Computed values

We ran r2SCAN with spin–orbit coupling on electrons in LaScO3 [R-3c] and found that its absolute Seebeck coefficient S(T = 900 K) at doping level N = 1e+18 cm⁻³ is -837 μV/K, its absolute Seebeck coefficient S(T = 900 K) at doping level N = 1e+19 cm⁻³ is -638 μV/K, its absolute Seebeck coefficient S(T = 900 K) at doping level N = 1e+20 cm⁻³ is -440 μV/K and its absolute Seebeck coefficient S(T = 900 K) at doping level N = 1e+21 cm⁻³ is -244 μV/K.